DFT results

Task: estimate the r2SCAN result for YMg2Au2Ga2 (space group R-3m).
Answer: avg. Bader charge (Y) 1.71 e, avg. Bader charge (Mg) 1.54 e, avg. Bader charge (Au) -2.21 e and avg. Bader charge (Ga) -0.18 e

Q: What does r²SCAN+rVV10 with HSE06 band edges give for S on P's site in zinc-blende InP (space group F-43m) (in the growth that favours it most) (remark: further charges may be stable)?
A: The formation energy in the +1 charge state with the Fermi level at the valence band maximum is -0.72 eV and the formation energy in the 0 charge state with the Fermi level at the valence band maximum is 0.69 eV.

Task: estimate the r²SCANh result for La2TiNbO3N3 (space group R3).
Answer: calculated direct band gap 2.46 eV, calculated electronic band gap Eg with SOC included 2.36 eV, ρ 6.60 g/cm3 and decomposition energy ΔEd (compound minus competing phases) 10 meV per atom

Task: estimate the r²SCAN+rVV10 result for C14H17IO3 (space group P-1).
Answer: heat of formation -0.18 eV per atom

Task: estimate the r2SCAN result for Ir3Zn (space group C2/m).
Answer: bare conduction-electron plasma energy Ep 5.54 eV, lowest bare plasma energy over all polarisations 3.42 eV, plasmonic quality factor −ε1/ε2 at 633 nm 0.29, αs (opaque sample) 30 %, luminous transmittance of a 10 nm thick film 13 % and width of the hyperbolic region 0.00 eV

Q: What does r²SCAN+SOC give for Zr2VMo3N6 (space group P312)?
A: The mean atomic volume is 10.5 A^3/atom.

Q: What does r²SCAN+U give for La2FeRhO6 (space group P21/c)?
A: The maximum local magnetic moment is 3.92 μ_B, the volume magnetization μ0M is 0.00 T and the ferromagnetic stabilization energy relative to the lowest competing magnetic order is -13 meV per magnetic atom.

Q: What does r2SCAN give for Li3Rh2US6 (space group C2/m)?
A: The magnetic moment per atom is 0.00 μB per atom.

Q: What does r2SCAN give for KSr2Ta3O10 (space group P4/mmm)?
A: The electron effective mass is 0.44 m_e.

Task: estimate the PBEsol result for Ta3NbNi4Pt4 (space group Pmm2).
Answer: ρ 16.05 g/cm3, nearest-neighbor distance averaged over all atoms 2.644 angstrom, unit-cell edge length a 3.711 angstrom, lattice parameter b 8.212 angstrom, unit-cell parameter c 5.606 angstrom and average bond length from Nb to its 12 closest atoms 2.707 angstrom

Q: What does r²SCAN+U give for Bi2CrPaO6 (space group P1)?
A: The effective mass of electrons at an angle of 10° to [1−1−1] is 2.3 m_e, the effective mass of electrons at an angle of 12° to [110] is 4.8 m_e and the effective mass of electrons at an angle of 6° to [01−1] is 5.6 m_e.

Task: estimate the r2SCAN result for Tl2PbMnO6 (space group R3).
Answer: magnetic moment per atom 0.00 μB per atom

Task: estimate the r2SCAN result for Mg3AgAl3Ge2 (space group P-62m).
Answer: avg. Bader charge (Mg) 1.60 e, avg. Bader charge (Ag) -2.98 e, avg. Bader charge (Al) 1.19 e and avg. Bader charge (Ge) -2.69 e

Q: What does r²SCAN+rVV10 give for Mg4W3Mo2N10H2 (space group P63/mmc)?
A: The modulus of elasticity is 344 GPa.

Task: estimate the r2SCAN result for Li3YPu2S6 (space group C2/m).
Answer: me* along b 12 m_e

Task: estimate the r2SCAN result for LiCuO2 (space group C2/m).
Answer: elastic constant C44 63.6 GPa, elastic constant C55 22.4 GPa, elastic constant C66 28.7 GPa, elastic constant C15 -9.2 GPa, elastic constant C25 2.9 GPa and elastic constant C35 -23.1 GPa

Task: estimate the HSE06 result for Eu2BiVO6 (space group Cmc21).
Answer: calculated band gap Eg 1.00 eV

Task: estimate the r²SCAN+rVV10 with HSE06 band edges result for an In(001) contact to 1L-ZrS2 (remark: this method failed a lab check: a barrier's change between two contacts, against spectra).
Answer: Ec − EF at the interface 0.315 eV and EF − Ev at the interface 1.67 eV

Q: What does r2SCAN give for Ca4Zn2Cd2AsP3 (space group Pm) (remark: doubtful)?
A: The hole effective mass mh* harmonically averaged over directions is 0.798 m_e.

Q: What does SevenNet-0 (machine-learned potential) give for BaCo6As2 (space group P4/mmm) (+2.4% biaxial strain in the (001) plane)?
A: The E(ε) − E(0) is 5.484 meV per atom and the avg. in-plane stress (+ = tension) is 2.061 GPa.

Task: estimate the r²SCAN+rVV10 result for the RbAg3Te2 (010) surface (space group C2/m) (RbAg3Te2 termination above RbAg3Te2).
Answer: direction-averaged surface stress (tensile positive) 0.0 N/m

Task: estimate the rMS-RPBEl result for the SrScIn (100) surface (space group P4/nmm) (4.9 Å film).
Answer: CBM depth below vacuum 2.24 eV

Q: What does r²SCAN+rVV10 give for CaSb2F8 (space group C2/m)?
A: The energy above the hull (EAH) is 23 meV per atom, the cohesion energy is 4.33 eV per atom, the ρ is 4.24 g/cm3 and the SOC-corrected formation energy is -2.964 eV per atom.

Q: What does evGW0@r²SCAN give for YScIn2N4 (space group Pmm2) (-2% uniaxial strain along [001])?
A: The calculated band gap Eg is 2.45 eV.